r2SCAN predicts that Eu2Si [Pnma] has an imaginary dielectric function ε_2 (interband only) at 0.5 eV of 38, an imaginary dielectric function ε_2 (interband only) at 0.75 eV of 22, an imaginary dielectric function ε_2 (interband only) at 1 eV of 14, an imaginary dielectric function ε_2 (interband only) at 1.25 eV of 8.9, an imaginary dielectric function ε_2 (interband only) at 1.5 eV of 11 and an imaginary dielectric function ε_2 (interband only) at 2 eV of 16.

r2SCAN predicts that Pd2PtGa [P4/mmm] has an imaginary dielectric function ε_2 (interband only) at 0.5 eV of 24, an imaginary dielectric function ε_2 (interband only) at 0.75 eV of 32, an imaginary dielectric function ε_2 (interband only) at 1 eV of 29, an imaginary dielectric function ε_2 (interband only) at 1.25 eV of 25, an imaginary dielectric function ε_2 (interband only) at 1.5 eV of 29 and an imaginary dielectric function ε_2 (interband only) at 2 eV of 35.

r2SCAN predicts that Sr2Ir2Zn3 [C2/m] has an imaginary dielectric function ε_2 (interband only) at 0.5 eV of 77, an imaginary dielectric function ε_2 (interband only) at 0.75 eV of 51, an imaginary dielectric function ε_2 (interband only) at 1 eV of 28, an imaginary dielectric function ε_2 (interband only) at 1.25 eV of 25, an imaginary dielectric function ε_2 (interband only) at 1.5 eV of 21 and an imaginary dielectric function ε_2 (interband only) at 2 eV of 13.

r2SCAN predicts that FeRhIr2 [I4/mmm] has an imaginary dielectric function ε_2 (interband only) at 3 eV of 20 and an imaginary dielectric function ε_2 (interband only) at 5 eV of 6.2.

r2SCAN gives Y3RhAg2 [Cmmm] an imaginary dielectric function ε_2 (interband only) at 0.5 eV of 53, an imaginary dielectric function ε_2 (interband only) at 0.75 eV of 24, an imaginary dielectric function ε_2 (interband only) at 1 eV of 14, an imaginary dielectric function ε_2 (interband only) at 1.25 eV of 12, an imaginary dielectric function ε_2 (interband only) at 1.5 eV of 9.5 and an imaginary dielectric function ε_2 (interband only) at 2 eV of 7.1.

r2SCAN predicts that Mg8Ag2Au [C2/m] has an imaginary dielectric function ε_2 (interband only) at 3 eV of 6.0 and an imaginary dielectric function ε_2 (interband only) at 5 eV of 1.4.

r2SCAN gives LaScIn2 [P4/mmm] an imaginary dielectric function ε_2 (interband only) at 0.5 eV of 24, an imaginary dielectric function ε_2 (interband only) at 0.75 eV of 44, an imaginary dielectric function ε_2 (interband only) at 1 eV of 40, an imaginary dielectric function ε_2 (interband only) at 1.25 eV of 33, an imaginary dielectric function ε_2 (interband only) at 1.5 eV of 27 and an imaginary dielectric function ε_2 (interband only) at 2 eV of 25.

r2SCAN predicts that Sc2PtSi [Amm2] has an imaginary dielectric function ε_2 (interband only) at 3 eV of 13 and an imaginary dielectric function ε_2 (interband only) at 5 eV of 9.4.

r2SCAN gives Y2RuIrZn [Imm2] an imaginary dielectric function ε_2 (interband only) at 0.5 eV of 46, an imaginary dielectric function ε_2 (interband only) at 0.75 eV of 32, an imaginary dielectric function ε_2 (interband only) at 1 eV of 38, an imaginary dielectric function ε_2 (interband only) at 1.25 eV of 32, an imaginary dielectric function ε_2 (interband only) at 1.5 eV of 23 and an imaginary dielectric function ε_2 (interband only) at 2 eV of 15.

r2SCAN gives NiPd5As4 [C2/m] an imaginary dielectric function ε_2 (interband only) at 0.5 eV of 86, an imaginary dielectric function ε_2 (interband only) at 0.75 eV of 60, an imaginary dielectric function ε_2 (interband only) at 1 eV of 52, an imaginary dielectric function ε_2 (interband only) at 1.25 eV of 38, an imaginary dielectric function ε_2 (interband only) at 1.5 eV of 26 and an imaginary dielectric function ε_2 (interband only) at 2 eV of 16.

r2SCAN predicts that Ca2Au8Zn3Ga [C222] has an imaginary dielectric function ε_2 (interband only) at 3 eV of 7.7 and an imaginary dielectric function ε_2 (interband only) at 5 eV of 5.0.

r2SCAN gives TiPt2Zn2Ga [Pmc21] an imaginary dielectric function ε_2 (interband only) at 0.5 eV of 65, an imaginary dielectric function ε_2 (interband only) at 0.75 eV of 46, an imaginary dielectric function ε_2 (interband only) at 1 eV of 28, an imaginary dielectric function ε_2 (interband only) at 1.25 eV of 34, an imaginary dielectric function ε_2 (interband only) at 1.5 eV of 28 and an imaginary dielectric function ε_2 (interband only) at 2 eV of 20.

r2SCAN gives MgAu7 [Fm-3m] an imaginary dielectric function ε_2 (interband only) at 0.5 eV of 61, an imaginary dielectric function ε_2 (interband only) at 0.75 eV of 19, an imaginary dielectric function ε_2 (interband only) at 1 eV of 10, an imaginary dielectric function ε_2 (interband only) at 1.25 eV of 5.8, an imaginary dielectric function ε_2 (interband only) at 1.5 eV of 3.9 and an imaginary dielectric function ε_2 (interband only) at 2 eV of 2.4.

r2SCAN predicts that NiPdSi2 [P2_1/m] has an imaginary dielectric function ε_2 (interband only) at 0.5 eV of 26, an imaginary dielectric function ε_2 (interband only) at 0.75 eV of 18, an imaginary dielectric function ε_2 (interband only) at 1 eV of 18, an imaginary dielectric function ε_2 (interband only) at 1.25 eV of 15, an imaginary dielectric function ε_2 (interband only) at 1.5 eV of 15 and an imaginary dielectric function ε_2 (interband only) at 2 eV of 18.

r2SCAN gives DyFe2Si2 [I4/mmm] an imaginary dielectric function ε_2 (interband only) at 3 eV of 12 and an imaginary dielectric function ε_2 (interband only) at 5 eV of 7.8.

r2SCAN gives SrLa5 [P4/mmm] an imaginary dielectric function ε_2 (interband only) at 3 eV of 7.6 and an imaginary dielectric function ε_2 (interband only) at 5 eV of 2.4.